Computed values

compound; symmetry; functional; result
lithium tantalum sulfide (LiTaS₂); R3m, no. 160; r²SCAN; unit cell volume (hexagonal axes, 12 atoms) 188.3 Å³
Pd₅Bi intermetallic; Cmme, no. 67; MACE-MPA-0 (machine-learned potential); "unit cell volume 405.1 Å³; number of atoms in the cell 24; volume per atom 16.88 Å³"